First-principles data

r2SCAN+rVV10 predicts that amorphous Si0.69Al0.31O0.922N0.615 (remark: a learned potential made the glass) has a cv (harmonic, 100 K) of 0.206 J/g·K, a cv (harmonic, 150 K) of 0.365 J/g·K, a cv (harmonic, 200 K) of 0.507 J/g·K, a cv (harmonic, 250 K) of 0.628 J/g·K, a cv (harmonic, 300 K) of 0.729 J/g·K and a cv (harmonic, 400 K) of 0.878 J/g·K.

HSE06 with r2SCAN's spin-orbit shift gives the W0.75Mo0.25Te2/ZrS2 vdW heterojunction (remark: unreliable, as it has next to no gap) a calculated band gap of ZrS2 of 1.981 eV and a calculated band gap of W0.75Mo0.25Te2 of 1.223 eV.

HSE predicts that Ca2Au2AsSb in No. 156 (remark: doubtful: it includes the strain energy of another functional's geometry) has an E_f of -0.9 eV atom⁻¹.

r²SCAN gives CoSbS in No. 198 (temp. 600 K) a 50% thermal conductivity accumulation frequency at 100 nm grain size of 85 cm^-1 and a 90% thermal conductivity accumulation frequency at 100 nm grain size of 131 cm^-1.

PBEsol+SOC predicts that ThCr2Si2-type YIr2Si2 has an electron-phonon resistivity at 300 K of 19 uOhm cm.

r²SCAN predicts that Y2TiIr3 in P63/mmc has an avg. Bader vol. (Y) of 14.3 Å3, an avg. Bader vol. (Ti) of 10.3 Å3 and an avg. Bader vol. (Ir) of 23.5 Å3.

r²SCAN gives Sc8Ag in I4/mmm a λ_dip (reflectance) of 410 nm and a reflectivity at the bottom of the spectral dip of 37 %.

r²SCAN gives the (100) surface of TiNb5Ir2 in P-4m2 (ending in Nb2Ir over Nb and, on the other side, ending in Nb over TiNbIr) a mean surface excess energy per unit area of 2.72 J/m2 and a mean tensile surface stress τ (in-plane average) of 3.3 N/m.

r2SCAN+rVV10 gives RbO(001) [Immm] on a GeTe(110) [Fm-3m] substrate an interfacial work of separation of 0.44 J/m2, a minimum atom–atom distance between film and substrate of 3.79 angstrom and an interface dipole barrier of -2.85 eV.

r2SCAN+rVV10 gives a neutral Te vacancy in GeTe in R-3m (Te-rich) a formation energy E_f of 2.1 eV.

r2SCAN+U predicts that SrCo2F6 in No. 162 has an absolute value of eQV_zz/h at the cobalt nucleus of 98.1 MHz, a maximum cobalt nuclear quadrupole resonance (NQR) frequency of 21.0 MHz, a F-site Vzz of -5.38 ×10²¹ V/m² and an EFG asymmetry parameter η at the F site of 0.36.

GGA-PBEsol gives the (100) facet of Cs2SbOF5 in No. 107 (9.5-Å-thick slab) a surface electron affinity of 3.0 eV.

PET-MAD-S 1.6 (machine-learned potential) gives NbWB in No. 63 a min. optical phonon freq. at Γ (imag. as negative) of 137.1 cm^-1.

HSE predicts that Zn_Si–Zn_Si in diamond cubic Si has a pairing energy (Zn_Si⁰ + Zn_Si¹⁺ -> (Zn_Si–Zn_Si)¹⁺, energy cost of separating the pair) of 1.66 eV, a pairing energy (Zn_Si⁰ + Zn_Si⁰ -> (Zn_Si–Zn_Si)⁰, energy cost of separating the pair) of 1.65 eV, a pairing energy (Zn_Si¹⁻ + Zn_Si⁰ -> (Zn_Si–Zn_Si)¹⁻, energy cost of separating the pair) of 1.68 eV and a pairing energy (Zn_Si¹⁻ + Zn_Si¹⁻ -> (Zn_Si–Zn_Si)²⁻, energy cost of separating the pair) of 1.41 eV.

r²SCAN gives Mg4NiIr in No. 123 a λ_dip (reflectance) of 520 nm and a reflectivity at the bottom of the spectral dip of 49 %.

HSE06 with spin-orbit coupling where it matters, averaged at 300 K, over all directions gives Ag2MgSnSeS3 in No. 8 an average effective mass of holes with the HSE06 hybrid functional of 0.83 m_e.

r2SCAN+rVV10 gives Mg(10-11) [P6_3/mmc] on a SiC(110) [F-43m] substrate (remark: this method failed a lab check: work of separation) an interfacial work of separation of 2.30 J/m2.

LDA gives NiGaSn in No. 216 (remark: without LO-TO splitting) an ω_max(Γ) of 209 cm^-1.

r2SCAN+rVV10 gives the 121Sb Mössbauer spectrum of SnSb2Te4 in No. 166 a chemical isomer shift of antimony with respect to InSb of -6.16 mm/s.

r²SCAN gives the point defect Fe_Co in CoSn2 in No. 140 (site fraction 1/8) a unit-cell edge length a of 6.307 angstrom, a length of lattice vector c of 5.437 angstrom, an average distance from the impurity site to the 10 nearest atoms of 2.710 angstrom and a change in average atomic volume of 0.042 %.

r2SCAN+rVV10 predicts that Y2GeI2 in No. 166 has a per-atom electron population of the occupied Y(4d) states of 1.9, a per-atom electron population of the occupied Ge(4s) states of 1.4, a mean energy of the filled germanium 4s states measured from the valence band edge of -7.60 eV, a per-atom electron population of the occupied Ge(4p) states of 3.4, a mean energy of the filled germanium 4p states measured from the valence band edge of -1.14 eV and a per-atom electron population of the occupied I(5p) states of 5.3.

r2SCAN+rVV10 with HSE06 band edges gives AlAs(100) [F-43m] on MgBe2N2(10-11) [P-3m1] a valence-band offset (AlAs minus MgBe2N2) of 1.07 eV and a conduction-band offset (AlAs minus MgBe2N2) of -2.38 eV.

AMSET without the carriers' screening of phonons (r2SCAN's bands fitted to HSE06's, with spin-orbit coupling) gives Mg7Sn2Sb2 in No. 227 (temperature: 300, bands: hse06, carriers: electrons, doping: 19) a μe (AMSET, 300 K) of 175 cm²/Vs, an AMSET electron mobility along the second-best axis at 300 K of 175 cm²/Vs, a ratio of POP to total scattering rate for electrons in the pristine crystal at T = 300 K of 99 %, a 1/τ_POP (electrons, pure crystal, 300 K) of 41.9 per ps, a μe (n = 10¹⁹ cm⁻³, 300 K, AMSET) of 133 cm²/Vs and an n-type electrical conductivity from AMSET at a carrier density of 10¹⁹ cm⁻³ and T = 300 K of 213 S/cm.

r2SCAN+SOC predicts that Ba5Hf4S13 in I4/mmm (remark: The undoped crystal's own electrons and holes change the coefficient by 10 μV/K or more up to 10¹⁹ per cm³ at 900 K, and the second set's often at heavier doping and lower temperature too. Those values hang on the gap, and on giving electrons and holes the same relaxation time. r2SCAN usually makes a gap too narrow. HSE06 gives these bands a gap of 1.37 eV) has an undoped conductivity σ along lattice vector a divided by scattering time τ at 600 K of 0.0027 ×10¹⁸ per Ω m s and an undoped conductivity σ along lattice vector a divided by scattering time τ at 900 K of 0.083 ×10¹⁸ per Ω m s.

r2SCAN+U gives Y2VO5 in C2/c a bulk elastic modulus of 96 GPa.

r²SCAN predicts that Ni3Rh2B2 in No. 12 has a free-carrier plasma frequency of 3.90 eV, a root-mean-square Fermi velocity of 2.55 ×10⁵ m/s, a figure of merit ρ0λ of 9.38 ×10⁻¹⁶ Ω m², a lowest plasma frequency ωp of 3.62 eV, a largest principal value of ωp of 4.13 eV and a product of bulk resistivity and mean free path (ρ0λ) along the optimal axis of 8.97 ×10⁻¹⁶ Ω m².

HSE predicts that C2H8Br3CuNO in No. 2 has a magnitude of the largest Cu magnetic moment within atomic spheres of 0.58 Bohr magnetons.

r²SCAN predicts that magnesiotaaffeite-2N'2S (Mg3BeAl8O16) (temp. 300 K) has a phonon frequency at which cumulative κ_lat reaches 50% of the total of 129 cm^-1 and a phonon frequency at which cumulative κ_lat reaches 90% of the total of 206 cm^-1.

GGA-PBEsol gives the point defect Y_Ba in BaTi2HfO6 in No. 31 (site fraction 1/4) an electronic density of states near the Fermi level (within about 0.4 eV) of 0.450 states/eV per atom, a spin polarization near the Fermi level of 60.83 %, a net spin magnetisation per cell of 8.999 Bohr magnetons and a largest local spin magnetic moment μ_spin of 0.727 Bohr magnetons.

HSE gives Mg5NpN5 in C2/m a calculated bandgap energy of 1.2 eV.

GGA-PBEsol predicts that Y2C3N6 in C2/m has a Voigt–Reuss–Hill shear modulus of 45.37 GPa, an E_Hill of 119.5 GPa, a Poisson's ratio (Voigt–Reuss–Hill average) of 0.317, a longitudinal acoustic velocity (polycrystalline average) of 6.851 km s⁻¹, an isotropic aggregate VS of 3.549 km s⁻¹ and a Debye temperature from elastic constants of 509.8 K.

r²SCAN gives Y3Cu4Ge4 in No. 71 (remark: metallic, and in good metals electrons carry most of the heat) a κe (Wiedemann–Franz, 300 K) of 35 W m⁻¹ K⁻¹, a B/G of 1.44, a speed of longitudinal sound waves of 5.41 km s⁻¹, a transverse sound velocity of 3.24 km s⁻¹, a Debye sound velocity vD of 3.59 km s⁻¹, a Debye characteristic temperature of 412 K and a minimum lattice contribution to the thermal conductivity of 0.98 W m⁻¹ K⁻¹.